Calculated properties

MgBe2Te3 (Cc, #9), Be-site vacancy, Wyckoff site 4a, (x, y, z) = (0.5, 0.24, 0.99), atomic chemical potentials minimizing the defect formation energy by r²SCAN+rVV10 with HSE06 band edges (remark: further charges may be stable) -> formation energy with Fermi level in mid gap 0.61 eV